DFT results

Crystal	Symmetry	Functional	Result
antifluorite K2PtCl6	-	PBEsol	volume of the conventional unit cell (36 atoms) 915.9 Å³
K5Nb4SbO15	Cm	r2SCAN	volume of the conventional unit cell (50 atoms) 638.5 Å³; volume per atom 12.77 Å³
AuCuHgSiS4	I-4	r2SCAN	volume of the conventional unit cell (Z = 2) 328.0 Å³
LaInS3	Pnma	r2SCAN	volume of the conventional unit cell (20 atoms) 445.0 Å³
Pd2Pt3Ni3	Pmmm	EAM (force field)	volume of the conventional unit cell 106.4 Å³; number of atoms in the cell 8
Sr2Cu2GaGe3	Amm2	r2SCAN	volume of the conventional unit cell (16 atoms) 331.9 Å³
TlFeZrF7	Cmcm	PBE+U	volume of the conventional unit cell 621.6 Å³; number of formula units Z 4
Ag	Fm-3m	SCC-DFTB (tight binding)	volume of the conventional unit cell 77.06 Å³; number of atoms in the cell 4
Li2HgBr4	P-42m	PBEsol	volume of the conventional unit cell (Z = 1) 198.0 Å³; volume per atom 28.28 Å³
BaPtSb2	P2/m	optB88-vdW	volume of the conventional unit cell 118.3 Å³; number of atoms in the cell 4; volume per atom 29.57 Å³
PaPt2Al	P63/mmc	r2SCAN	volume of the conventional unit cell (Z = 2) 151.3 Å³
Sr2LaNbO6	P4/mmm	PBE	volume of the conventional unit cell (10 atoms) 164.3 Å³